Simulation summary

Compound	Space group	Theory	Result
PtSn2 deposited on 4H-SiC(000-1)	-	DFT-r2SCAN	interface energy 1.51 J m⁻²
NiZn3	P63cm	DFT-r2SCAN	enthalpy of formation -0.1 eV per atom
C6H8N2S4	P21/c	DFT-HSE06	calculated minimum direct band gap 3.77 eV; calculated band-gap energy (incl. SOC) 3.53 eV
In2O(PO4)	P-1	the study of doping limits (r²SCAN, against HSE06's band edges)	n-type doping limit below the conduction band minimum -0.09 eV; EF − EV at the p-type doping limit 1.09 eV; lesser of the p-type doping limit above EV and the n-type doping limit below EC -0.09 eV